Calculated properties

GaMoO3 [C2/c] | r2SCAN+U | O 2p orbital occupancy per atom 5.0 | O 2p-band center vs. VBM (occupied states) -4.15 eV
BaLaNi$_{10}$ [Pmmm, orthorhombic] | DFT-r2SCAN | Ba 5p orbital occupancy per atom 5.9 | band center ε_5p − E$_{F}$ of occupied Ba states -12.79 eV | La 5d orbital occupancy per atom 2.5 | band center ε_5d − E$_{F}$ of occupied La states -2.93 eV | La 4f orbital occupancy per atom 0.3 | band center ε_4f − E$_{F}$ of occupied La states -1.82 eV
BaGe$_{4}$LaPt$_{4}$ [Pm, monoclinic] | DFT-r2SCAN | Ba 5p orbital occupancy per atom 6.0 | band center ε_5p − E$_{F}$ of occupied Ba states -13.14 eV | La 5d orbital occupancy per atom 2.1 | band center ε_5d − E$_{F}$ of occupied La states -2.94 eV | La 4f orbital occupancy per atom 0.2 | band center ε_4f − E$_{F}$ of occupied La states -2.26 eV
HfNb$_{6}$Sn$_{6}$ [P6/mmm, hexagonal] | DFT-r2SCAN | Hf 5d orbital occupancy per atom 3.0 | band center ε_5d − E$_{F}$ of occupied Hf states -2.06 eV | Nb 4d orbital occupancy per atom 4.3 | band center ε_4d − E$_{F}$ of occupied Nb states -2.36 eV | Sn 5s orbital occupancy per atom 1.3 | band center ε_5s − E$_{F}$ of occupied Sn states -7.97 eV